Calculated properties

* MgTiZr2C (P4/mmm): r2SCAN meta-GGA density 4.915 g/cm³, mean distance to the nearest neighbour 2.400 Å, lattice constant a 4.594 Å, lattice constant c 4.269 Å, mean distance from the Ti site to its 2 nearest neighbours 2.135 Å
* La2Ag3ZnGa4 (P-4m2): r2SCAN meta-GGA width of hyperbolic range 0.00 eV, mean interband ε2 from 800 to 2500 nm 31